DFT results

compound, symmetry, case, functional, remark, result
BaPtSi3, I4mm, -, r2SCAN+SOC, -, density of states within about 0.2 eV of the Fermi level 0.310 states/eV per atom
Nb3W2V, P4/mmm, -, LDA, -, density of states within about 0.2 eV of the Fermi level 0.984 states/eV per atom
Ru4PdSi5(110) surface, P4/mmm, 6.2 Å thick film, r2SCAN, -, density of states within about 0.2 eV of the Fermi level 0.477 states/eV per atom
SrCu2F6, C2/m, -, r2SCAN, -, density of states within about 0.2 eV of the Fermi level 0.294 states/eV per atom
Ru4RhAg, P-6m2, -, PBEsol, -, density of states within about 0.2 eV of the Fermi level 1.012 states/eV per atom; shear modulus (Hill average) 118.3 GPa; Young's modulus (Hill average) 309.2 GPa; elastic constant C11 503.7 GPa; elastic constant C12 189.6 GPa; elastic constant C13 145.9 GPa
Ni2Ti3Cu3Al2, Pm, -, LDA, -, density of states within about 0.2 eV of the Fermi level 1.041 states/eV per atom; largest spin moment on one atom 0.002 μB
In3Te4, R-3m, +0.75% uniaxial deformation along [1-100], BEEF-vdW, -, "density of states within about 0.2 eV of the Fermi level 0.246 states/eV per atom; energy relative to the unstrained cell 0.279 meV/atom; uniaxial stress, positive in tension 0.322 GPa"
PtLiAgSb, F-43m, same cell size and shape as PtPdAgSb, PBEsol, -, density of states within about 0.2 eV of the Fermi level 0.285 states/eV per atom; mean Fermi velocity 8.500 10⁵ m/s
Pd7AlGe2(100) surface, I4/mmm, 8.0 Å thick film, optPBE-vdW, -, density of states within about 0.2 eV of the Fermi level 0.384 states/eV per atom
Ir3PtAl4(110) surface, P4/mmm, 4.1 Å thick film, MS-PBEl, -, density of states within about 0.2 eV of the Fermi level 0.618 states/eV per atom
Ti2NbCN2, I4mm, "(110) surface, 6.4 Å film", r2SCAN, doubtful, density of states within about 0.2 eV of the Fermi level 0.382 states/eV per atom
CdPtSn2O6, Cmmm, at 3 GPa, r2SCAN+rVV10, -, density of states within about 0.2 eV of the Fermi level 0.060 states/eV per atom
Y3CBi, P4/mbm, -, r2SCAN, -, density of states within about 0.2 eV of the Fermi level 0.609 states/eV per atom
VPt7Ge2, I4/mmm, -, PBEsol, -, density of states within about 0.2 eV of the Fermi level 0.612 states/eV per atom; spin polarisation near the Fermi level 17.62 %; largest spin moment on one atom 0.854 μB
Li3SbTe4, Cmmm, -, r2SCAN, -, density of states within about 0.2 eV of the Fermi level 0.208 states/eV per atom
ScInTe2, P6_3/mmc, -, HSE03, -, density of states within about 0.2 eV of the Fermi level 0.039 states/eV per atom